* monoclinic Ag15In8Ga8MoTe16Se16 (No. 3): r²SCAN+rVV10 mass per unit volume 5.84 g/cc, E_compound − E_competing phases 79 meV atom⁻¹, atomisation energy per atom 3.20 eV atom⁻¹, total DOS at the Fermi energy 0.00 per eV per atom
* orthorhombic Rb2CrCl4F2 (No. 69): r²SCAN+U+rVV10 largest spin magnetic moment in an atom-centered sphere 1.64 μB